Calculated properties

Formula & Space group & Method & Result \\
\hline
Co$_3$Hf$_2$Zn & R$\bar{3}$m & r²SCAN & Hf-projected spin moment magnitude from a calculation with spin-orbit coupling 0.26 μ_B; Co-projected spin moment magnitude from a calculation with spin-orbit coupling 1.52 μ_B; total spin mag. moment incl. SO coupling 3.35 μB per formula unit \\
O$_8$S$_2$TlV & P$\bar{3}$ & r2SCAN+U & V-projected spin moment magnitude from a calculation with spin-orbit coupling 1.57 μ_B; total spin mag. moment incl. SO coupling 2.00 μB per formula unit \\
NiO$_6$Pb$_2$Te & Fm$\bar{3}$m & r2SCAN+U & Ni-projected spin moment magnitude from a calculation with spin-orbit coupling 1.72 μ_B \\
Mn$_3$O$_2$Sb$_2$Sr$_2$ & I4/mmm & r²SCAN & Mn-projected spin moment magnitude from a calculation with spin-orbit coupling 4.00 μ_B \\